Calculated properties

## SrRbSbCl6 [P312, #149]
r2SCAN0 results
unit cell volume (Z = 1): 319.5 Å³

## VMg3O4 [Cmmm, #65]
DFT-PBEsol results
remark: not the ground state
cell volume V (16 atoms): 151.8 Å³

## ordered Hf0.5Ti0.5Ag [Cmm2, #35]
DFT-r2SCAN results
cell volume (8 atoms): 144.7 Å³

## Ga4SrLi [P6/mmm, #191]
DFT-r2SCAN results
unit-cell volume: 122.5 Å³
number of formula units Z: 1
volume per atom: 20.41 Å³

## GaInPSb [P3m1, #156]
DFT-PBE results
volume of the unit cell: 113.3 Å³
number of atoms in the cell: 4
volume per atom: 28.34 Å³

## Bi2STeBr2 [P3m1, #156]
optPBE-vdW results
unit-cell volume: 204.7 Å³
number of formula units Z: 1

## Pt2TaHfSi2 [Pmn2_1, #31]
DFT-r2SCAN results
unit cell volume: 185.8 Å³
number of formula units Z: 2

## Rb3CsP2F10 [Pmm2, #25]
DFT (LDA) results
conventional cell volume: 287.4 Å³
number of formula units Z: 1
volume per atom: 17.96 Å³

## GaNiSrGe2 [I4mm, #107]
DFT-PBEsol results
unit cell volume (10 atoms): 186.4 Å³

## Al5Rh [P-62m, #189]
HISS results
unit-cell volume (Z = 1): 88.86 Å³

## SnGe [Imm2, #44]
PET-OMAD-S (machine-learned potential) results
volume of the conventional unit cell: 341.5 Å³
number of formula units Z: 6
volume per atom: 28.46 Å³

## Ni7Pd3 [C2/m, #12]
PET-OMat-S (machine-learned potential) results
unit cell volume (Z = 2): 244.8 Å³

## SnRbAs [P3m1, #156]
r2SCAN+rVV10 results
cell volume V: 99.36 Å³
number of formula units Z: 1
volume per atom: 33.12 Å³

## LaCoNiGa5 [C2]
SevenNet-0 (machine-learned potential) results
unit cell volume (16 atoms): 273.7 Å³

## SnTiNb2S8 [P3m1]
PBE+D3(BJ) results
cell volume: 232.5 Å³
number of formula units Z: 1
volume per atom: 19.38 Å³

## Zn8O14B3H3 [R32, #155]
DFT-r2SCAN results
unit cell volume (hexagonal axes): 1006 Å³
number of formula units Z: 3

## Ca3ScNSb2 [Immm]
MACE-MPA-0 (machine-learned potential) results
volume of the conventional unit cell (Z = 2): 343.7 Å³

## LiAgZn4Al2O8 [Pm]
DFT-r2SCAN results
volume of the conventional unit cell: 185.9 Å³
number of atoms in the cell: 16

## Mn3O4F2 [P-1, #2]
r2SCAN+U results
cell volume (Z = 2): 185.9 Å³
volume per atom: 10.33 Å³

## Be2MgH6 [C2/c, #15]
r2SCANh results
unit cell volume (Z = 8): 649.4 Å³
volume per atom: 9.020 Å³

## Zn2CaSb2 [P-3m1, #164]
DFT-PBE results
unit cell volume: 130.6 Å³
number of formula units Z: 1
volume per atom: 26.11 Å³

## CaYLuO4 [Cmc21]
MACE-MPA-0 (machine-learned potential) results
volume of the unit cell (28 atoms): 390.4 Å³
volume per atom: 13.94 Å³

## Fe4CuLiO8 [C2/m, #12]
DFT-r2SCAN results
volume of the conventional unit cell (Z = 2): 281.1 Å³

## NbNiCuAl [I-4m2]
r2SCAN+rVV10 results
unit cell volume: 107.4 Å³
number of formula units Z: 2

## Ti2Pt2GeSi [P-4m2]
DFT (LDA) results
volume of the unit cell (6 atoms): 99.44 Å³

## Bi2TiHf3As2 [P3m1, #156]
optB88-vdW results
unit cell volume: 178.8 Å³
number of atoms in the cell: 8

## CuPr2N3 [Immm, #71]
DFT-PBEsol results
unit-cell volume: 155.2 Å³
number of atoms in the cell: 12

## PbAg5 [R32, #155]
DFT-HSE06 results
cell volume V (hexagonal axes): 348.3 Å³
number of atoms in the cell: 18

## In4ScAg5S10 [I-42d, #122]
r2SCAN+rVV10 results
cell volume V: 1931 Å³
number of atoms in the cell: 80

## Pb2Cd2SeTe3 [R3m, #160]
DFT-HSE06 results
volume of the unit cell (hexagonal axes): 941.7 Å³
number of formula units Z: 3

## Ba2UMnS4O2 [I4/mmm]
DFT-r2SCAN results
unit cell volume: 444.1 Å³
number of atoms in the cell: 20

## Al2Ru3Sc [Cmmm, #65]
DFT-r2SCAN results
conventional cell volume: 171.7 Å³
number of atoms in the cell: 12
volume per atom: 14.31 Å³